Computed values

Calculations on Al2C (P63/mmc) with DFT (LDA) (remark: doubtful: it includes the strain energy of another functional's geometry) yield a formation energy of -0.04 eV atom⁻¹.
With DFT (r2SCAN), we obtain for Sc3Ni3In (Cmcm) a formation energy of -0.45 eV atom⁻¹.
Calculations on C2H10N2O6P2Zn2 (P21/c) with r2SCAN+rVV10 yield a formation energy of -1.01 eV atom⁻¹.
Calculations on Ta3MoC4 (I4/mmm) with hybrid DFT (HSE06) yield a formation energy of -0.51 eV atom⁻¹.
With DFT (r2SCAN), we obtain for Ru3Co2Cu (P3m1) (remark: doubtful: it includes the strain energy of another functional's geometry) a formation energy of 0.14 eV atom⁻¹.
With r2SCAN+rVV10, we obtain for Mg3Nb2O8 (Cmce) a formation energy of -2.99 eV atom⁻¹.
Calculations on FrRb3TeSe (I212121) with DFT (r2SCAN) yield a formation energy of -1.21 eV atom⁻¹.
Calculations on ordered Sr2.5Ca0.5Mg2 (P4/mmm) with DFT-PBEsol yield a formation energy of -0.04 eV atom⁻¹.
With DFT (r2SCAN), we obtain for CrNi4Ru (C2/m) a formation energy of 0.06 eV atom⁻¹.
With DFT (LDA), we obtain for C2Cl4N3Bi (Cmcm) a formation energy of -0.07 eV atom⁻¹.
With DFT (r2SCAN), we obtain for Ca2Cu2Si (C2/c) a formation energy of -0.33 eV atom⁻¹.
With MACE-MPA-0 (machine-learned potential), we obtain for CaTl2I4 (C2/m) (remark: doubtful: it relaxed to a cell whose proportions differ from the given one's by over 8%) a formation energy of -1.21 eV atom⁻¹.